Calculated properties

With DFT (r2SCAN), we obtain for trigonal Al13Ta3O21 [P-3] a misfit strain ε on the SrTiO3(111) substrate (optimal simple match with symmetry preserved) of 0.6 %.